Computed values

[r2SCAN meta-GGA] Cu6FeSnS8 (space group F-43m, no. 216), 119Sn Mössbauer spectrum: Sn isomer shift δ (vs. CaSnO3 or SnO2) = 1.56 mm/s, Mössbauer quadrupole splitting of tin = 0.00 mm/s
[r2SCAN meta-GGA] Sr2AgSn (space group P4/mmm, no. 123), 119Sn Mössbauer spectrum: Sn isomer shift δ (vs. CaSnO3 or SnO2) = 2.13 mm/s, Mössbauer quadrupole splitting of tin = -1.48 mm/s, electric field gradient Vzz at Sn = 17.9 ×10²¹ V/m², quadrupole asymmetry parameter for tin = 0.00
[r2SCAN meta-GGA] HfTaSnC (space group P-3m1, no. 164), 119Sn Mössbauer spectrum: Sn isomer shift δ (vs. CaSnO3 or SnO2) = 1.93 mm/s, Mössbauer quadrupole splitting of tin = 2.07 mm/s, electric field gradient Vzz at Sn = -25.0 ×10²¹ V/m², quadrupole asymmetry parameter for tin = 0.00
[r2SCAN+rVV10] ScInSn2Cl8 (space group P-1, no. 2), 119Sn Mössbauer spectrum: Sn isomer shift δ (vs. CaSnO3 or SnO2) = 3.98 mm/s, Mössbauer quadrupole splitting of tin = 1.19 mm/s, electric field gradient Vzz at Sn = -14.0 ×10²¹ V/m², quadrupole asymmetry parameter for tin = 0.38
[r2SCAN meta-GGA] PuAgSn (space group P6_3/mmc, no. 194), 119Sn Mössbauer spectrum: Sn isomer shift δ (vs. CaSnO3 or SnO2) = 1.91 mm/s, Mössbauer quadrupole splitting of tin = -0.94 mm/s, electric field gradient Vzz at Sn = 11.3 ×10²¹ V/m², quadrupole asymmetry parameter for tin = 0.00
[r2SCAN+rVV10] Li3PaSn2Te6 (space group C2/m), 119Sn Mössbauer spectrum: Sn isomer shift δ (vs. CaSnO3 or SnO2) = 3.67 mm/s, Mössbauer quadrupole splitting of tin = 0.08 mm/s, electric field gradient Vzz at Sn = -0.91 ×10²¹ V/m², quadrupole asymmetry parameter for tin = 0.61
[r2SCAN+rVV10] NaSn2SbBr8 (space group P2/m, no. 10), 119Sn Mössbauer spectrum: Sn isomer shift δ (vs. CaSnO3 or SnO2) = 4.13 mm/s, Mössbauer quadrupole splitting of tin = 0.29 mm/s, electric field gradient Vzz at Sn = -3.31 ×10²¹ V/m², quadrupole asymmetry parameter for tin = 0.64
[r2SCAN meta-GGA] MgPdInSn (space group P3m1, no. 156), 119Sn Mössbauer spectrum: Sn isomer shift δ (vs. CaSnO3 or SnO2) = 1.96 mm/s, Mössbauer quadrupole splitting of tin = -0.10 mm/s
[r2SCAN meta-GGA] Mn2FeSnO6 (space group P1), 119Sn Mössbauer spectrum: Sn isomer shift δ (vs. CaSnO3 or SnO2) = 0.28 mm/s, Mössbauer quadrupole splitting of tin = -0.36 mm/s, electric field gradient Vzz at Sn = 4.30 ×10²¹ V/m², quadrupole asymmetry parameter for tin = 0.14
[r2SCAN meta-GGA] LaNiCuGaSn (space group P4/nmm, no. 129), 119Sn Mössbauer spectrum: Sn isomer shift δ (vs. CaSnO3 or SnO2) = 1.75 mm/s, Mössbauer quadrupole splitting of tin = -0.24 mm/s, electric field gradient Vzz at Sn = 2.88 ×10²¹ V/m², quadrupole asymmetry parameter for tin = 0.00
[r2SCAN meta-GGA] Ca2AuSn (space group P4/mmm, no. 123), 119Sn Mössbauer spectrum: Sn isomer shift δ (vs. CaSnO3 or SnO2) = 2.22 mm/s, Mössbauer quadrupole splitting of tin = 1.71 mm/s, electric field gradient Vzz at Sn = -20.6 ×10²¹ V/m², quadrupole asymmetry parameter for tin = 0.00
[r2SCAN+rVV10] ThSnCl6 (space group P-31c), 119Sn Mössbauer spectrum: Sn isomer shift δ (vs. CaSnO3 or SnO2) = 4.36 mm/s, Mössbauer quadrupole splitting of tin = 0.03 mm/s, electric field gradient Vzz at Sn = -0.39 ×10²¹ V/m², quadrupole asymmetry parameter for tin = 0.00